Computed values

| Formula | Space group | Functional | Result |
|---|---|---|---|
| Pt2NiCu3 | I41/amd | DFT (PBEsol) | conventional cell volume (Z = 4) 300.0 Å³ |
| FeCaB4 | Pbam | r2SCAN meta-GGA | volume of the unit cell (24 atoms) 225.8 Å³; volume per atom 9.410 Å³ |
| Pb4Sn2SiO8 | I-4m2 | DFT (PBEsol) | unit cell volume (Z = 2) 573.5 Å³ |
| InSc2N3 | I4/mmm | r2SCAN meta-GGA | cell volume V 142.8 Å³; number of atoms in the cell 12 |